First-principles data

Task: estimate the DFT-r2SCAN result for Mo5B2P in I4/mcm, no. 140.
Answer: ε_2 at 0.5 eV excluding the intraband (Drude) term 171, ε_2 at 0.75 eV excluding the intraband (Drude) term 88, ε_2 at 1 eV excluding the intraband (Drude) term 74, ε_2 at 1.25 eV excluding the intraband (Drude) term 48, ε_2 at 1.5 eV excluding the intraband (Drude) term 34 and ε_2 at 2 eV excluding the intraband (Drude) term 16

Q: What does DFT-PBEsol give for HfTiIr2 in Pmmm, no. 47 (SL with (m, n) = (3, 3))?
A: The calculated band gap is 0.00 eV.